First-principles data

LaCo2AlO5 (P21)
functional: hybrid DFT (HSE06)
magnetic moment per formula unit: 0.00 μB

RbB2F7 (C2)
functional: r²SCAN0
magnetic moment per formula unit: 0.00 μB

Rb3Fe2ZnF9 (P63/mmc)
functional: PBE+U
remark: another spin order may be lower
magnetic moment per formula unit: 8.00 μB

PrCuSb2 (P4/nmm)
functional: DFT-PBEsol
remark: other calculations of this phase find no net moment
magnetic moment per formula unit: 2.02 μB